Calculated properties

- NaCa₃Zn₂ (P4mm, tetragonal): OFR2 calculated band gap 0.0 eV